First-principles data

| crystal | space group | case | theory | remark | result |
|---|---|---|---|---|---|
| F$_2$MnS$_6$ | C2/m | under biaxial strain of -2.4% in the (010) plane | OFR2 | - | largest spin moment on one atom 4.481 μB |
| YCd2SbO6 | R3 | +2.25% shear strain between [0001] and [11-20] | DFT (PBEsol) | - | energy relative to the unstrained cell 1.463 meV/atom; shear stress 1.594 GPa |
| Rh$_3$Si$_2$ | C2/m | - | AM05 | - | density of states within about 0.4 eV of the Fermi level 0.253 states/eV per atom |
| Mo$_2$Na$_3$O$_6$Sc | C2/m | - | r²SCAN+U | - | mean electron effective mass 7.60 electron masses |
| MgS | R3m | electrons | r²SCAN + spin-orbit coupling | - | Seebeck coefficient at 900 K (doping 1e+18 per cm³) -476 μV/K; Seebeck coefficient at 900 K (doping 1e+19 per cm³) -281 μV/K; Seebeck coefficient at 900 K (doping 1e+20 per cm³) -118 μV/K |
| CrF$_5$Na$_3$ | Cm | - | r²SCAN+U | - | formation energy -2.8 eV per atom |
| Ag$_5$KS$_3$ | P-62c | N$_{S}$ defect, 6h position, fractional coordinates 0.45, 0.22, 0.25 | HSE06 hybrid DFT | - | transition level above valence band (+1/0) 0.21 eV; transition level below conduction band (+1/0) 1.00 eV; transition level above valence band (0/-1) 1.01 eV; transition level below conduction band (0/-1) 0.20 eV |
| Mn$_3$O$_6$Te | R-3 | - | r²SCAN+U | - | electrons per atom (filled shells, O 2p) 5.2; band centre from the valence band top (filled shells, O 2p) -3.95 eV |
| Ag$_2$BaS$_2$Se$_2$Sn | C2 | - | r2SCAN meta-GGA | - | lowest optical phonon at the zone centre (negative if imaginary) 39.87 cm⁻¹ |
| Ag$_3$Au$_3$Pt$_2$ | Fmmm | - | PET-OMAD-S (machine-learned potential) | - | bulk modulus 163 GPa |
| CoFe$_3$Zr$_2$ | R-3m | - | r2SCAN meta-GGA | - | field gradient Vzz (Co) -4.21 ×10²¹ V/m²; field gradient's asymmetry (Co) 0.00; quadrupole coupling size (Co) 42.8 MHz; highest NQR line (Co) 9.16 MHz |
| Fm-3m ThSe(100) on P63/mcm Hf5Al3N(10-10) | - | - | r²SCAN+rVV10 | - | work of separation 1.57 J/m²; shortest distance across 2.73 Å; contact potential -1.94 eV |
| Mg(10-10)/AlGaN$_2$(110) [wurtzite (10-10)] stack, coincidence cell 2 | - | - | r²SCAN+rVV10 | - | shortest distance across 2.01 Å; interface dipole -0.667 eV |
| C$_{12}$H$_{10}$CuN$_4$O$_4$ | P2$_1$/c | - | r²SCAN+rVV10 | - | computed least direct gap 1.76 eV |
| columbite-type MgV2O6 | Pbcn | interstitial O | r²SCAN with HSE06 band edges | further charges may be stable | unpaired electrons (charge +2) 0.00; unpaired electrons (charge +1) 1; unpaired electrons (charge 0) 0.00 |
| Al$_2$Cs$_{26}$P$_6$Te$_7$ | P-3 | - | diffusion Monte Carlo on cohesion (with LDA's fixed nodes, against r²SCAN) | - | correction by diffusion Monte Carlo to the cohesive energy 0.08 eV per atom |
| Sb$_2$Sc$_3$Se (131) surface | C2/m | - | r2SCAN meta-GGA | - | work function 3.7 eV |
| CdCm$_6$Si$_2$S$_{14}$ | P3 | - | r2SCAN meta-GGA | - | sizes of spin moments (with spin-orbit coupling, Cm) 6.56 μB |
| B$_4$La$_5$N$_9$ | Pbcm | conduction-band electrons | r²SCAN + spin-orbit coupling | - | Seebeck coefficient at 900 K (doping 1e+18 per cm³) -711 μV/K; Seebeck coefficient at 900 K (doping 1e+19 per cm³) -514 μV/K; Seebeck coefficient at 900 K (doping 1e+20 per cm³) -316 μV/K; Seebeck coefficient at 900 K (doping 1e+21 per cm³) -124 μV/K |
| Cl$_2$F$_3$LiMoO (010) surface | P-1 | - | r²SCAN+rVV10 | - | surface energy 0.3 J/m² |
| HfO2 | Pca21 | Mg on Hf's site next to Ta on Hf's site | HSE06 hybrid DFT | some electrons of Mg_Hf–Ta_Hf(-6) may be the host's own; Mg_Hf–Ta_Hf(-6) may not be converged; some electrons of Ta_Hf(-4) may be the host's own | binding energy (positive if they attract) (Mg_Hf(-2) + Ta_Hf(-4) → Mg_Hf–Ta_Hf(-6)) -1.04 eV |
| an amorphous solid of 12.5% H, 87.5% Si by atoms, at 2.4 g/cm³ | - | - | r²SCAN+rVV10 | a learned potential made the glass | harmonic heat capacity (100 K) 0.299 J/(g K); harmonic heat capacity (150 K) 0.463 J/(g K); harmonic heat capacity (200 K) 0.592 J/(g K); harmonic heat capacity (250 K) 0.686 J/(g K); harmonic heat capacity (300 K) 0.752 J/(g K); harmonic heat capacity (400 K) 0.834 J/(g K) |
| Au$_2$Cu$_2$Mg$_2$ScZr | P-4m2 | - | r2SCAN meta-GGA | - | electrons per atom (filled shells, Sc 3d) 2.1; band centre from the Fermi level (filled shells, Sc 3d) -2.04 eV; electrons per atom (filled shells, Zr 4d) 3.5; band centre from the Fermi level (filled shells, Zr 4d) -2.25 eV; electrons per atom (filled shells, Cu 3d) 9.8; band centre from the Fermi level (filled shells, Cu 3d) -3.00 eV |
| rhombohedral FGdO (01-12) surface | - | terminated by OF over Gd, from the bulk band edges | r2SCAN meta-GGA | - | surface electron affinity 1.7 eV |